Simulation summary

G0W0@r²SCAN, before the exciton predicts that fergusonite yttrium niobate has a one-shot GW bandgap before subtracting the exciton binding energy of 5.76 eV.